DFT results

| compound | symmetry | system | method | ratio of the best direction's lattice thermal conductivity to the worst's at 300 K by the Boltzmann equation in a learned potential, with one element's mass changed | mean width of the phonons, as a share of their frequency, at 300 K by the Boltzmann equation in a learned potential, with one element's mass changed [%] | share of the lattice thermal conductivity that is tunnelling between modes at 300 K by the Boltzmann equation in a learned potential, with one element's mass changed [%] | share of the heat-carrying phonons' scattering that is by four-phonon collisions at 300 K by the Boltzmann equation in a learned potential, with one element's mass changed [%] | free path beyond which half of the heat is carried at 300 K by the Boltzmann equation in a learned potential, with one element's mass changed [nm] |
|---|---|---|---|---|---|---|---|---|
| BiAc | Fm3̄m | temperature: 300, mass of: Bi, mass: 74.9 | Boltzmann equation in PET-MAD, on a structure that the potential relaxed and DFT didn't, with Bi's mass set to 74.9 | 1.00 | 1.40 | 1.00 | 15.0 | 49.6 |